DFT results

* GaB7N8 (space group Imm2): GFN1-xTB (tight binding) cell volume (32 atoms) 335.7 Å³